Crystal, Symmetry, Functional, Result
Ni6ZnAl, P4/mmm, r2SCAN meta-GGA, average atomic basin volume of nickel from Bader analysis 12.1 Å^3; average atomic basin volume of zinc from Bader analysis 10.4 Å^3; average atomic basin volume of aluminum from Bader analysis 4.9 Å^3
LaCuZn2, F-43m, r2SCAN meta-GGA, average atomic basin volume of lanthanum from Bader analysis 21.2 Å^3; average atomic basin volume of copper from Bader analysis 18.5 Å^3; average atomic basin volume of zinc from Bader analysis 18.7 Å^3